{"compound": "Ta5NbC3", "space_group": "P3m1", "method": "MACE-MPA-0 (machine-learned potential)", "softest optical mode frequency at q = 0 (negative if unstable) [1/cm]": 49.83}
{"compound": "NiSiO3", "space_group": "R-3", "system": "uniaxial [0001] strain of -1.5%", "method": "MACE-MPA-0 (machine-learned potential)", "softest optical mode frequency at q = 0 (negative if unstable) [1/cm]": 166.2}
{"compound": "In3Al2As4Sb", "space_group": "R3m", "method": "PBEsol", "softest optical mode frequency at q = 0 (negative if unstable) [1/cm]": 28.46}
{"compound": "polar orthorhombic ZrO2", "method": "PBEsol", "softest optical mode frequency at q = 0 (negative if unstable) [1/cm]": 124.3, "one-third of the trace of the high-frequency dielectric tensor": 5.523, "zero-frequency electronic refractive index (directional average)": 2.350, "experiment": "ZrO2 (phase not stated): electronic permittivity 4.8 (refractive index squared), refractive index 2.2 (at 633 nm)"}
{"compound": "L10 FePt", "space_group": "P4/mmm", "system": "uniaxial [100] strain of +3%", "method": "MEAM (force field)", "softest optical mode frequency at q = 0 (negative if unstable) [1/cm]": 177.8}
{"compound": "WPd3", "space_group": "I4/mmm", "method": "EAM (force field)", "softest optical mode frequency at q = 0 (negative if unstable) [1/cm]": 115.9}
{"compound": "LiTlGeF6", "space_group": "P312", "method": "PBEsol", "softest optical mode frequency at q = 0 (negative if unstable) [1/cm]": 49.64, "one-third of the trace of the high-frequency dielectric tensor": 2.333, "zero-frequency electronic refractive index (directional average)": 1.527, "birefringence n_∥ − n_⊥ relative to the optic axis": 0.043}
{"compound": "ZrAg2Au", "space_group": "I4/mmm", "method": "EAM (force field)", "remark": "doubtful: it relaxed to a cell whose proportions differ from the given one's by over 8%", "softest optical mode frequency at q = 0 (negative if unstable) [1/cm]": 83.40}
{"compound": "Sc2AuZnSi2", "space_group": "P-6m2", "method": "HSE06", "remark": "doubtful: it relaxed to a cell whose proportions differ from the given one's by over 8%", "softest optical mode frequency at q = 0 (negative if unstable) [1/cm]": -69.29}
{"compound": "MgCdZn3O5", "space_group": "R3m", "method": "PBEsol", "softest optical mode frequency at q = 0 (negative if unstable) [1/cm]": 36.60}
{"compound": "Sr2CaIrS6", "space_group": "P2_1/c", "method": "MACE-MPA-0 (machine-learned potential)", "softest optical mode frequency at q = 0 (negative if unstable) [1/cm]": 32.98}
{"compound": "Ga2AlAs3", "space_group": "C222", "method": "PET-OMat-S (machine-learned potential)", "softest optical mode frequency at q = 0 (negative if unstable) [1/cm]": 72.14}
{"compound": "SrAg4Sb2", "space_group": "R-3m", "method": "PET-OMat-S (machine-learned potential)", "softest optical mode frequency at q = 0 (negative if unstable) [1/cm]": 43.60}
{"compound": "Al6N5P", "space_group": "P31m", "system": "(0001) biaxial strain, ε = +1.2%", "method": "PBEsol", "softest optical mode frequency at q = 0 (negative if unstable) [1/cm]": 198.4, "lattice thermal conductivity at 300 K, averaged over x, y and z [W m-1 K-1]": 60.51, "in-plane (⊥ c) lattice thermal conductivity at 300 K [W m-1 K-1]": 57.46, "lattice thermal conductivity parallel to c (300 K) [W m-1 K-1]": 66.60, "mean κ_lat of the monoisotopic crystal at T = 300 K [W m-1 K-1]": 60.53}
{"compound": "3R-TaSe2", "system": "+3% shear deformation between [1-100] and [11-20]", "method": "rVV10", "softest optical mode frequency at q = 0 (negative if unstable) [1/cm]": 128.4}
{"compound": "NaLiV2S4", "space_group": "P-3m1", "system": "on the lattice of NaLiTa2S4", "method": "r2SCAN", "softest optical mode frequency at q = 0 (negative if unstable) [1/cm]": 56.62}
{"compound": "Ti3FeAl4", "space_group": "P4/mmm", "system": "lattice parameters set to Mn3FeAl4 values", "method": "HSE06", "remark": "doubtful: it relaxed to a cell whose proportions differ from the given one's by over 8%", "softest optical mode frequency at q = 0 (negative if unstable) [1/cm]": 119.0}
{"compound": "BeZn4SeTe4", "space_group": "Imm2", "method": "r2SCAN", "softest optical mode frequency at q = 0 (negative if unstable) [1/cm]": 47.81, "one-third of the trace of the high-frequency dielectric tensor": 7.433, "zero-frequency electronic refractive index (directional average)": 2.726}
{"compound": "Mg2Ga2O5", "space_group": "R3m", "method": "r2SCAN", "softest optical mode frequency at q = 0 (negative if unstable) [1/cm]": 70.37}
{"compound": "hcp Ar", "space_group": "P6_3/mmc", "system": "at p = 4 GPa", "method": "HSE06+D3", "remark": "doubtful: two programs disagree under rVV10", "softest optical mode frequency at q = 0 (negative if unstable) [1/cm]": 67.53}
{"compound": "Rb2AgRhH6", "space_group": "P-3m1", "system": "(0001) biaxial strain, ε = -1.5%", "method": "r2SCAN", "softest optical mode frequency at q = 0 (negative if unstable) [1/cm]": 15.66, "one-third of the trace of the high-frequency dielectric tensor": 3.470, "zero-frequency electronic refractive index (directional average)": 1.863, "birefringence n_∥ − n_⊥ relative to the optic axis": 0.390}
{"compound": "zinc-blende ZnS", "system": "(110) biaxial strain, ε = +1.6%", "method": "PBEsol", "softest optical mode frequency at q = 0 (negative if unstable) [1/cm]": 264.8, "lattice thermal conductivity at 300 K, averaged over x, y and z [W m-1 K-1]": 35.64, "mean κ_lat of the monoisotopic crystal at T = 300 K [W m-1 K-1]": 39.75, "experiment": "unstrained ZnS (F-43m): thermal conductivity 27 W/(m K) (m-ZnS grade)"}
{"compound": "LuMoO4Cl", "space_group": "P-1", "system": "(001) in-plane biaxial strain of +2%, no out-of-plane cell relaxation", "method": "PBEsol", "softest optical mode frequency at q = 0 (negative if unstable) [1/cm]": 62.56, "one-third of the trace of the high-frequency dielectric tensor": 3.805, "zero-frequency electronic refractive index (directional average)": 1.951}
{"compound": "PtAg3", "space_group": "Pm-3m", "system": "(111) biaxial strain, ε = +2%", "method": "PET-OMAD-S (machine-learned potential)", "softest optical mode frequency at q = 0 (negative if unstable) [1/cm]": 107.3}